First-principles data

Crystal; Symmetry; Theory; Remark; O2 release energy [eV per molecule]
CuSiO3; Pmma; DFT (r2SCAN); the crystal is unstable; 2.52